Calculated properties

compound  space group  theory  remark  result
cubic Ag1 Cu24 Dy4 Na3 O32  Im-3, cubic  r2SCAN+U  -  mass per unit volume 6.96 g cm⁻³
monoclinic Al2 Cu1 P5 Sn2  C2, monoclinic  DFT-r2SCAN  -  mass per unit volume 3.90 g cm⁻³; energy relative to competing phases 10 meV/atom; energy of cohesion 3.81 eV/atom
a-Si0.84Zr0.16O0.669N0.887  -  r2SCAN+rVV10  a learned potential made the glass  mass density ρm 3.237 g cm⁻³; modulus of elasticity 153.368 GPa; mean cation coordination number 4.228; mean bond distance 1.793 Å; per-atom formation energy -1.881 eV/atom
tetragonal Nb3 W1  P4/mmm, tetragonal  DFT-r2SCAN  -  mass per unit volume 11.05 g cm⁻³; energy relative to competing phases 22 meV/atom; energy of cohesion 6.82 eV/atom; electronic DOS g(EF) 1.03 per eV per atom